Computed values

## orthorhombic Y$_{5}$Mo$_{2}$O$_{12}$ (Pmn2$_{1}$), absolute temperature 300 K
r2SCAN+U results
lattice thermal conductivity (a): 4.6 W/(m K)
lattice thermal conductivity (b): 4.5 W/(m K)
lattice thermal conductivity (c): 3.5 W/(m K)

## trigonal K$_{2}$RhAgH$_{6}$ (P$\bar{3}$m1)
r2SCAN results
calculated band gap: 2.45 eV

## orthorhombic BeHgCdSe$_{3}$ (Imm2)
HSE06 results
formation energy: -0.59 eV per atom

## orthorhombic Zr$_{2}$NiP (Amm2)
r2SCAN results
permittivity at 633 nm (ε1): 6.3
permittivity at 633 nm (ε2): 21

## Ba3Sc2ZrO9 (P-3m1), +3% biaxial strain in the (11-20) plane
rMS-RPBEl results
density of states within about 0.4 eV of the Fermi level: 0.794 states/eV per atom

## K3NaP2O6F2 (P-3m1)
HSE06 results
calculated band gap: 6.51 eV

## LiYbW2O8 (P2/c)
r2SCAN results
elastic constant (C46): 14.7 GPa

## monoclinic Ba$_{2}$ZnO$_{3}$ (C2/c), barium interstitial
r2SCAN with HSE06 band edges results
remark: further charges may be stable
transition level above valence band (+2/0): 3.64 eV
transition level below conduction band (+2/0): 0.77 eV

## trigonal Al$_{2}$NP (P3m1)
BEEF-vdW results
lowest optical phonon at the zone centre (negative if imaginary): 87.03 cm⁻¹

## rhombohedral Zr$_{5}$Cd$_{2}$C$_{3}$ (R$\bar{3}$m)
LDA results
density of states within about 0.2 eV of the Fermi level: 0.474 states/eV per atom

## monoclinic Ag$_{2}$P$_{2}$O$_{5}$F$_{2}$ (C2/c), p-type carriers
HSE06 with spin–orbit coupling results
highest power factor over relaxation time (300 K): 9.1 ×10¹⁰ W/(m K² s)
highest power factor over relaxation time (600 K): 13 ×10¹⁰ W/(m K² s)
highest power factor over relaxation time (900 K): 13 ×10¹⁰ W/(m K² s)

## CaGa2Si2As2 (R-3m)
a photodiode's simulation (drift-diffusion, with HSE06's gap and carriers and r2SCAN+rVV10's spectrum) results
photodiode bandwidth: 15.27 GHz
bandwidth-efficiency product: 7.95 GHz
saturation current density: 1592.2 A/cm²
quantum efficiency at 850 nm: 52 %

## rhombohedral ZrTi$_{2}$Zn$_{9}$ (R$\bar{3}$m)
r2SCAN results
log moment slope with log volume: 0.97
hydrostatic bulk modulus: 116 GPa

## NaLaMgWO6 (C2/m), electrons
r2SCAN with spin–orbit coupling results
Seebeck coefficient at 900 K (doping 1e+18 per cm³): -724 μV/K
Seebeck coefficient at 900 K (doping 1e+19 per cm³): -526 μV/K
Seebeck coefficient at 900 K (doping 1e+20 per cm³): -329 μV/K
Seebeck coefficient at 900 K (doping 1e+21 per cm³): -145 μV/K

## trigonal Cu$_{2}$ScGaO$_{4}$ (P$\bar{3}$m1), copper-on-scandium antisite defect, growth conditions most conducive to defect formation
r2SCAN with HSE06 band edges results
formation energy with Fermi level in mid gap: 0.23 eV

## orthorhombic Ir$_{6}$NiRu (Cmmm), +1.2% (001) biaxial strain
PBEsol results
remark: doubtful: the average over energy may be far from the value at the Fermi level itself, and can even change the other way
density of states within about 0.2 eV of the Fermi level: 1.119 states/eV per atom

## hexagonal Sc$_{3}$PdGa$_{5}$ (P$\bar{6}$2m)
r2SCAN results
bulk modulus: 106 GPa

## monoclinic Na$_{3}$Ag$_{2}$AuF$_{6}$ (C2/m)
SCAN0 results
calculated band gap: 4.38 eV

## C12H6O2Br4 (C2)
HSE06 results
calculated band gap: 4.00 eV

## orthorhombic NaMoIO$_{6}$ (P2$_{1}$2$_{1}$2)
r2SCAN, static, by perturbation theory results
powder-averaged static d: 4.36 pm/V
largest static d for like polarisations: 5.95 pm/V

## (100) monoclinic Cd$_{2}$Si(P$_{2}$O$_{7}$)$_{2}$ surface (C2/c), terminated by Cd over O, from the bulk band edges
r2SCAN results
surface electron affinity: 2.51 eV

## NiAl(110) contact to single-layer BiOBr
r2SCAN+rVV10 results
unrelaxed work of separation: 0.265 J/m²
spacing: 3.54 Å
work function of the contact: 4.88 eV
change of vacuum level on adding the sheet: -0.191 eV

## rhombohedral LaAgAl$_{4}$Ge$_{2}$ (R$\bar{3}$m)
r2SCAN results
unscreened plasma energy of free electrons: 3.57 eV
least unscreened plasma energy over polarisations: 1.85 eV
lowest plasmon: 14.23 eV
sunlight absorbed by an opaque piece: 49 %
daylight through a 10 nm film: 18 %
width of hyperbolic range: 0.08 eV

## (10$\bar{1}$) monoclinic silver diphosphide surface (P2$_{1}$/c), terminated by Ag over P
r2SCAN results
tensile surface stress averaged over directions: 1.3 N/m

## wurtzite CdTe (P63mc), holes
HSE06 with spin–orbit coupling results
highest power factor over relaxation time (300 K): 5.2 ×10¹⁰ W/(m K² s)
highest power factor over relaxation time (600 K): 14 ×10¹⁰ W/(m K² s)
highest power factor over relaxation time (900 K): 26 ×10¹⁰ W/(m K² s)

## tetragonal Rh$_{8}$Cu (I4/mmm)
PBEsol results
bulk modulus: 276 GPa

## 2-manganese tetraphosphide
BEEF-vdW results
magnetic moment: 0.00 μB per atom

## orthorhombic MnCoGe (Pnma)
r2SCAN results
states at the Fermi level per eV per atom of its element (Mn 3d): 0.094
states at the Fermi level per eV per atom of its element (Co 3d): 0.19
states at the Fermi level per eV per atom of its element (Ge 4s): 0.020
states at the Fermi level per eV per atom of its element (Ge 4p): 0.14

## hexagonal BaPtCu (P$\bar{6}$m2)
r2SCAN results
resistivity times mean free path along worst axis: 56.1 ×10⁻¹⁶ Ω m²

## Hf5Si3 (I4/mcm)
r2SCAN results
formation energy: -0.74 eV per atom
observed: Hf5Si3 (P63/mcm): formation enthalpy = -559 kJ/mol (298 K)

## rhombohedral Mg$_{3}$V$_{2}$Se$_{8}$ (R$\bar{3}$m)
r2SCAN results
hole mass (harmonic mean over directions): 0.440 m_e

## PbGa12O19 (P63/mmc)
r2SCAN shifted to the HSE06 gap results
refractive index at long wavelengths: 1.96
electronic permittivity: 3.85
refractive index at 589 nm: 2.00
birefringence at long wavelengths: 0.020
birefringence at 589 nm: 0.020
Abbe number: 39